* ZrVN in P3m1: r²SCAN+SOC cell volume (Z = 1) 39.88 Å³
* Cu2Au3Zn2 in C2/m: r2SCAN meta-GGA cell volume 212.2 Å³, number of atoms in the cell 14
* Ba2Cu2HfSe5 in C2/m: r2SCAN meta-GGA cell volume (Z = 2) 502.1 Å³
* LaHgO2F in Pnma: r2SCAN meta-GGA cell volume 370.4 Å³, number of formula units Z 4
* K2I3Cl in P-1: PET-OMAD-S (machine-learned potential) cell volume 521.4 Å³, number of formula units Z 2, volume per atom 43.45 Å³
* Mn2CoAlC in P4/mmm: r2SCAN meta-GGA cell volume 58.40 Å³, number of atoms in the cell 5
* In2BNP2 in Cm: SevenNet-l3i5 (machine-learned potential) cell volume (Z = 2) 206.5 Å³
* yttrium fluoride in P6_3/mmc: r2SCAN meta-GGA cell volume 92.32 Å³, number of atoms in the cell 8
* Rb3Li2HgF8 in P-3m1: r2SCAN meta-GGA cell volume 238.1 Å³, number of atoms in the cell 14, volume per atom 17.01 Å³
* bismuth dioxide in P4_2/mnm: DFT-LDA cell volume (6 atoms) 90.79 Å³
* CuInTeS in I2_12_12_1: r²SCAN+rVV10 cell volume 403.2 Å³, number of atoms in the cell 16
* Ba2Tl2O5 in Ima2: HSE06 hybrid DFT cell volume 650.4 Å³, number of formula units Z 4, volume per atom 18.07 Å³
* Rh7Pt2 in P-31m: GGA-PBEsol cell volume (Z = 1) 124.7 Å³
* Fr2CuCrS4 in Fddd: r²SCAN+rVV10 cell volume 1866 Å³, number of formula units Z 8
* Ag5PdAl9 in R3: EAM (force field) cell volume (hexagonal axes, 45 atoms) 856.7 Å³
* B2 TiAl in Pm-3m: AM05 cell volume (2 atoms) 31.45 Å³, volume per atom 15.73 Å³
* 2H-gallium(II) sulfide: DFT-LDA cell volume 166.6 Å³, number of formula units Z 4, volume per atom 20.82 Å³
* Ga2NP in P3m1: PET-OMAD-S (machine-learned potential) cell volume (Z = 1) 61.96 Å³
* Li2Al2SiGe in P-4m2: PET-OMAD-S (machine-learned potential) cell volume 104.0 Å³, number of formula units Z 1, volume per atom 17.33 Å³
* Mn16SiGe in C2/m: PET-OMat-S (machine-learned potential) cell volume 399.3 Å³, number of atoms in the cell 36
* ScIr5Ga4 in P4/mmm: r2SCAN meta-GGA cell volume 144.2 Å³, number of formula units Z 1
* TiRu2Ge in P4/mmm: r2SCAN meta-GGA cell volume 55.39 Å³, number of formula units Z 1
* aluminum vanadate in Cmcm: GGA-PBEsol cell volume 259.2 Å³, number of atoms in the cell 24
* SrLaMnAlO6 in P4/nmm: r²SCAN+rVV10 cell volume (20 atoms) 217.0 Å³